Computed values

* K2NaIrCl6 [I4/m]: r²SCAN+rVV10 energy above hull 17 meV/atom, cohesive energy 3.50 eV/atom, density 3.44 g/cm³, formation energy with spin-orbit coupling -1.666 eV/atom
* Zn4In2O7 [P6_3/mmc]: r2SCAN energy above hull 79 meV/atom, cohesive energy 3.99 eV/atom, density 6.11 g/cm³
* Sr2CeHfO6 [P21/c]: r2SCAN energy above hull 27 meV/atom, cohesive energy 6.62 eV/atom, density 6.62 g/cm³, formation energy with spin-orbit coupling -3.525 eV/atom
* Ra2CmSbO6 [Fm-3m]: r2SCAN energy above hull 0.0 meV/atom, cohesive energy 5.40 eV/atom, density 9.43 g/cm³, net moment 0.00 μB per formula unit, formation energy with spin-orbit coupling -2.761 eV/atom